Calculated properties

Calculations on CuLiSi (space group Pnma, No. 62) (wavelength: 532, thickness: 10) with PBEsol yield a color coordinate a* of -1, a CIELAB b* of 4, a chroma of 4, a flat-surface solar absorptance of 31 %, a T_vis (daylight, 10 nm thick film) of 26 % and a hyperbolic bandwidth of 0.00 eV.